DFT results

When Ba4SrCl10 (barium strontium chloride) (No. 87) is calculated with r2SCAN+rVV10, the 5p-projected electron count per Ba site in the occupied bands is 6.0, the band center ε_5p − E_VBM of occupied Ba states is -10.23 eV, the 3p-projected electron count per Cl site in the occupied bands is 5.8 and the band center ε_3p − E_VBM of occupied Cl states is -0.99 eV.
When YSc2Sb (yttrium scandium antimonide) (No. 63) is calculated with r2SCAN+rVV10, the 4d-projected electron count per Y site in the occupied bands is 2.2, the Y 4d-band center vs. EF (occupied states) is -1.92 eV, the 3d-projected electron count per Sc site in the occupied bands is 1.9, the Sc 3d-band center vs. EF (occupied states) is -1.09 eV, the 5s-projected electron count per Sb site in the occupied bands is 1.5 and the Sb 5s-band center vs. EF (occupied states) is -9.95 eV.
We ran DFT (r2SCAN) on Hf2Ti3P2 (hafnium titanium phosphide) (No. 12) and found that its 5d-projected electron count per Hf site in the occupied bands is 3.2, its Hf 5d-band center vs. EF (occupied states) is -2.02 eV, its 3d-projected electron count per Ti site in the occupied bands is 3.0, its Ti 3d-band center vs. EF (occupied states) is -1.62 eV, its 3p-projected electron count per P site in the occupied bands is 3.8 and its P 3p-band center vs. EF (occupied states) is -4.45 eV.
We ran DFT (r2SCAN) on Ba2RuOsO6 (barium ruthenium osmium oxide) (No. 166) and found that its 2p-projected electron count per O site in the occupied bands is 5.0 and its O 2p-band center vs. EF (occupied states) is -4.62 eV.